Au₂BiSb in #59
functional: r²SCAN+rVV10
unscreened Drude plasma frequency ħω_p: 7.01 eV
minimum Drude plasma frequency over polarization directions: 6.45 eV
energy of the lowest-lying plasmon: 11.62 eV
localized surface plasmon resonance quality factor −ε1/ε2 at 633 nm: 0.63
solar absorptance at zero transmittance: 26 %
daylight transmittance of a 10 nm film: 26 %

La₂CuZn₃ in #69
functional: r²SCAN
spectral width of the hyperbolic regime: 0.00 eV
average interband dielectric loss factor ε″ over the 800–2500 nm band: 43

Ag5Au3O8 in P-1
functional: MACE-MPA-0 (machine-learned potential)
V/N: 15.8 A^3/atom

LiAgPb₂Te₂F₂ in #115
functional: HSE
V/N: 22.5 A^3/atom

Ba₂GeP₂ in #14, phosphorus-site vacancy (VP), crystallographic site 4e at (0.24, 0.6, 0.66), synthesis conditions most favoring the defect
functional: r²SCAN+rVV10 with HSE06 band edges
remark: further charges may be stable
ΔHf (EF = E_VBM + Eg/2): 0.59 eV

Sb2Te2S in R-3m, F on S's site
functional: DD-RSH-CAM
E(1+/0) - E_VBM: 0.31 eV
donor ionization energy (1+/0): 0.00 eV

UMoO₅ in #54
functional: r²SCAN+U
magnitude of the U spin magnetic moment with spin-orbit coupling: 0.82 μ_B
magnitude of the Mo spin magnetic moment with spin-orbit coupling: 0.40 μ_B

NdPtGe₂ in #71
functional: r²SCAN
Im ε_inter at ħω = 0.5 eV: 36
Im ε_inter at ħω = 0.75 eV: 32
Im ε_inter at ħω = 1 eV: 19
Im ε_inter at ħω = 1.25 eV: 19
Im ε_inter at ħω = 1.5 eV: 19
Im ε_inter at ħω = 2 eV: 18

Cu₅SnO₄(BO₃)₂ in #14
functional: r²SCAN
distance to the convex hull: 43 meV atom⁻¹
E_coh per atom: 4.95 eV/atom
volumetric mass density: 5.50 g/cm^3
E_form (SOC): -1.424 eV/atom

LiZrPtGa in #216
functional: TASK
strong optical absorption onset E_onset at 10 μm⁻¹: 2.421 eV
reflectance R at λ = 589 nm: 42.95 %
optical constant n at 589 nm: 4.803
extinction coefficient at 589 nm: 0.001
optical constant n at 193 nm: 2.372
extinction coefficient at 193 nm: 3.134

FeSi₂P₆ in #1, spin polarization neglected
functional: r²SCAN+rVV10
V/N: 15.7 A^3/atom

K₃AuBi₂ in #15
functional: r²SCAN+rVV10
distance to the convex hull: 45 meV atom⁻¹
E_coh per atom: 2.39 eV/atom
volumetric mass density: 5.71 g/cm^3
E_form (SOC): -0.424 eV/atom

Ba2Zn2(PO4)2(TeO3) in P21/c
functional: r²SCAN
computed lowest direct energy gap with spin–orbit effects: 4.67 eV

UHf3Se8 in C2/m
functional: r²SCAN+rVV10
N_6d(EF) of U in states/(eV·U atom): 0.067
N_5f(EF) of U in states/(eV·U atom): 2.07
N_5d(EF) of Hf in states/(eV·Hf atom): 0.19
N_4p(EF) of Se in states/(eV·Se atom): 0.036

Ti2Ga3 in P4/m, (110) surface, 13.2 Å film
functional: GGA-PBEsol
computed band gap: 0.00 eV

Bi₃(Se₂O₅)(SeO₃)₃F in #4
functional: r²SCAN
46 component of the elastic stiffness tensor in Voigt notation: -1.5 GPa

RbCr₃O₈ in #12
functional: r²SCAN+U
44 component of the elastic stiffness tensor in Voigt notation: 20.0 GPa
55 component of the elastic stiffness tensor in Voigt notation: 13.5 GPa
66 component of the elastic stiffness tensor in Voigt notation: 23.1 GPa
15 component of the elastic stiffness tensor in Voigt notation: -9.5 GPa
25 component of the elastic stiffness tensor in Voigt notation: -3.3 GPa
35 component of the elastic stiffness tensor in Voigt notation: -3.5 GPa

RaRu2O6 in P-31m
functional: r²SCAN
distance to the convex hull: 0.0 meV atom⁻¹
E_coh per atom: 5.09 eV/atom
volumetric mass density: 6.24 g/cm^3
E_form (SOC): -1.637 eV/atom

CaCrRh₂ in #123, pressure: 12 GPa
functional: WC
DOS within ~0.2 eV of EF: 0.770 states/eV per atom
average Fermi velocity: 3.348 10⁵ m/s
spin polarisation of the electronic states near the Fermi level: 21.25 %
maximum local spin moment: 1.592 μ_B

MgZnSe₂ in #26
functional: PET-MAD-S 1.6 (machine-learned potential)
lowest q = 0 optical phonon frequency ν_opt (minus sign if imaginary): 52.27 cm-1
lattice thermal conductivity (κxx + κyy + κzz)/3 at 300 K: 13.72 W/(m K)
average lattice thermal conductivity of the isotopically pure crystal at 300 K: 14.57 W/(m K)

Eu₃Ga₈ in #71
functional: r²SCAN
L*: 78
a* (CIELAB colour): 1
colour coordinate b*: 1
metric chroma C*ab: 2

Zr₂CO in #166
functional: GGA-PBEsol
K0: 216 GPa

La8InAl2 in Immm
functional: r²SCAN
ħω_p: 2.32 eV
√⟨v_F²⟩: 2.54 ×10⁵ m/s
bulk resistivity × electron mean free path: 24.7 ×10⁻¹⁶ Ω m²
plasma frequency along the direction where it is lowest: 2.25 eV
largest intraband plasma frequency: 2.43 eV
ρλ along the most favorable axis: 22.6 ×10⁻¹⁶ Ω m²

Li2MnUSe4 in P2/m
functional: r²SCAN shifted to the HSE06 gap
computed absorption onset relative to the band gap: 0.27 eV
direct absorption edge (α = 10 μm⁻¹): 2.27 eV
absorption coefficient at 589 nm from direct transitions: 3.6 per μm
ideal PCE at 0.5 μm absorber thickness (direct transitions only): 19.7 %